Crystal  Space group  Theory  Result
SrCu4SbP2  No. 123  r²SCAN  Sr-site Vzz -0.25 ×10²¹ V/m²; quadrupole asymmetry parameter for strontium 0.00; modulus of the strontium nuclear quadrupole coupling e²Qq/h 1.87 MHz; highest nuclear quadrupole resonance frequency of strontium 0.311 MHz; Cu-site Vzz -3.44 ×10²¹ V/m²; quadrupole asymmetry parameter for copper 0.04
Pd6GeSb2  No. 189  r²SCAN  Ge-site Vzz -2.58 ×10²¹ V/m²; quadrupole asymmetry parameter for germanium 0.00; modulus of the germanium nuclear quadrupole coupling e²Qq/h 12.2 MHz; highest nuclear quadrupole resonance frequency of germanium 2.04 MHz; Sb-site Vzz 12.7 ×10²¹ V/m²; quadrupole asymmetry parameter for antimony 0.00